Simulation summary

ScAuSr₂O₆ (Fm3̄m, #225) by r²SCAN → energy above hull 36 meV/atom, cohesive energy 5.11 eV/atom, density 6.59 g/cm³, formation energy with spin-orbit coupling -2.329 eV/atom